Computed values

rhombohedral Mn<sub>3</sub>Si<sub>2</sub> [R-3m] was studied in DFT (PBEsol), where its unit-cell volume (hexagonal axes, Z = 6) equals 366.7 Å³ and its volume per atom equals 12.22 Å³.
Within PBE+D3, stishovite (silica) [P4<sub>2</sub>/mnm] is found to have a unit-cell volume (6 atoms) of 47.59 Å³.
tetragonal Ca<sub>2</sub>CuN<sub>2</sub> [I4/mmm] was studied in DFT (r2SCAN), where its unit-cell volume (10 atoms) equals 154.0 Å³.
Within DFT (r2SCAN), orthorhombic La<sub>2</sub>Bi<sub>2</sub>Ti<sub>3</sub>O<sub>12</sub> [Fmm2] is found to have a unit-cell volume (76 atoms) of 976.6 Å³.
Within WC, tetragonal SrCa<sub>2</sub>NSb [P4/mmm] is found to have a unit-cell volume (5 atoms) of 120.0 Å³.
Within DFT (r2SCAN), rhombohedral La<sub>3</sub>Pd<sub>2</sub>Au [R-3c] is found to have a unit-cell volume (hexagonal axes) of 1020 Å³, a number of atoms in the cell of 36 and a volume per atom of 28.32 Å³.
Within DFT (PBEsol), tetragonal SrCa<sub>2</sub>LaNi [P4/mmm] is found to have a unit-cell volume (5 atoms) of 173.3 Å³.
tetragonal Tb<sub>4</sub>Bi<sub>3</sub>Te [I4/mmm] was studied in r²SCAN+rVV10, where its unit-cell volume equals 489.3 Å³ and its number of formula units Z equals 2.
trigonal LiRhBi<sub>2</sub> [P-3m1] was studied in DFT (r2SCAN), where its unit-cell volume (Z = 1) equals 90.64 Å³.
Within vdW-DF, trigonal Pb<sub>5</sub>CdS<sub>3</sub>Te<sub>3</sub> [P3m1] is found to have a unit-cell volume of 386.0 Å³, a number of formula units Z of 1 and a volume per atom of 32.16 Å³.
orthorhombic Sc<sub>6</sub>NiIr<sub>5</sub> [Cmmm] was studied in DFT (r2SCAN), where its unit-cell volume equals 394.6 Å³ and its number of atoms in the cell equals 24.
Within AM05, monoclinic PtPdSe<sub>4</sub> [P2/m] is found to have a unit-cell volume of 123.2 Å³ and a number of atoms in the cell of 6.